Simulation summary

Formula	Space group	System	expt.	Functional	Electronic specific heat coefficient C_el/T [mJ/(mol K²)]
fluorite-type FeSi2	-	(111) in-plane biaxial strain of +1.5%, no out-of-plane cell relaxation	-	PBEsol+DMFT	9.741
trigonal Ta5NbCN2	P3m1	-	-	PBEsol+DMFT	9.549
Rh2Al2Sn	P-3m1	-	-	PBEsol+DMFT	5.175
Rh3CuAl2	P4/mmm	-	-	PBEsol+DMFT	7.458
TiMoSi	Pnma	(001) surface, 8.0 Å film	-	PBEsol+DMFT	4.131
ZrRuRhGa	F-43m	-	-	PBEsol+DMFT	0.812
trigonal CaRh2O6	P-31m	in the unit cell of SrRh2O6	-	PBEsol+DMFT	56.439
trigonal BaMoWO6	P-31m	-	-	PBEsol+DMFT	26.523
monoclinic NiPt3Al	Cm	-	-	PBEsol+DMFT	17.170
orthorhombic Co2Ni2SnGe	Pmc21	-	-	PBEsol+DMFT	20.652
monoclinic Li2NiBr5	Cm	-1.6% biaxial strain parallel to (010)	-	PBEsol+DMFT	5.208
cubic NbO	Pm-3m	+4.5% shear deformation between [001] and [110]	unstrained NbO (ordered defect NaCl, Pm-3m): Sommerfeld coefficient = 2.48 mJ/(mol K²)	PBEsol+DMFT	2.788